At the GGA-PBEsol level, TbTi4N6 (Cmcm) shows a mean surface energy of the equilibrium shape of 1.58 J/m², a flatness of the equilibrium shape of 1.07, an elongation of the equilibrium shape of 1.27 and a formation energy of a 5 nm particle of -1.596 eV per atom. At the r²SCAN level, HfZrGeO6 (P321) shows a mean surface energy of the equilibrium shape of 1.42 J/m², a share of the equilibrium shape on its main form of face of 64 %, a flatness of the equilibrium shape of 1.01, an elongation of the equilibrium shape of 1, a sphericity of the equilibrium shape of 0.95 and a formation energy of a 5 nm particle of -2.952 eV per atom. According to r2SCAN+rVV10, cubic distrontium silicide has a mean surface energy of the equilibrium shape of 0.517 J/m², a flatness of the equilibrium shape of 1, an elongation of the equilibrium shape of 1, a sphericity of the equilibrium shape of 0.85 and a formation energy of a 5 nm particle of -0.290 eV per atom. According to r2SCAN+rVV10, Ba3CaGe2 (P21/m) has a mean surface energy of the equilibrium shape of 0.64 J/m², a share of the equilibrium shape on its main form of face of 23 %, a flatness of the equilibrium shape of 1.207, an elongation of the equilibrium shape of 1.01, a sphericity of the equilibrium shape of 0.94 and a formation energy of a 5 nm particle of -0.517 eV per atom.